## Ba2AuP in R-3m
r2SCAN+rVV10 results
energy of formation: -1.01 eV/atom

## V5Mn4Co in P4/mmm, No. 123
DFT (r2SCAN) results
energy of formation: -0.18 eV/atom

## SrPdGe3 in I4mm, No. 107
DFT (LDA) results
energy of formation: -0.64 eV/atom

## BaHgBiH in P4/nmm, No. 129
hybrid DFT (HSE06) results
energy of formation: -0.52 eV/atom

## Sr2La2Cu3FeO10 in Pbam, No. 55
r2SCAN+U results
energy of formation: -2.31 eV/atom

## SrSnOSe2 in P212121
hybrid DFT (HSE06) results
remark: doubtful: it includes the strain energy of another functional's geometry
energy of formation: -1.48 eV/atom

## MgCuAuIn in F-43m, No. 216
DFT (r2SCAN) results
energy of formation: -0.24 eV/atom

## CaMgSi in Pnma
HSEsol results
energy of formation: -0.48 eV/atom

## TiSnO4 in Cmmm, No. 65
DFT (r2SCAN) results
energy of formation: -2.57 eV/atom

## La2Mn2CGe2 in C2/m
PET-OMat-S (machine-learned potential) results
energy of formation: -0.54 eV/atom

## KAuSn3 in I4mm, No. 107
DFT (r2SCAN) results
energy of formation: -0.27 eV/atom

## Sr2YPSe6 in P-1, No. 2
DFT (r2SCAN) results
energy of formation: -1.41 eV/atom